{"formula": "Sr5MgN2Sb2", "sg": "I4/mmm, tetragonal", "xc": "PET-OMat-S+D3(BJ) (machine-learned potential)", "remark": "doubtful: the cell and its end members may not have kept one structure", "energy of mixing from Sr3NSb and Mg3NSb in the Pm-3m structure [meV/atom]": 12.52}